compound; space group; functional; ΔE_f [eV per atom]
C14H6Ag2N2O10U; P-1; r²SCAN+rVV10; -0.71
NdRh2P2; P4/nmm; DFT (r2SCAN); -1.22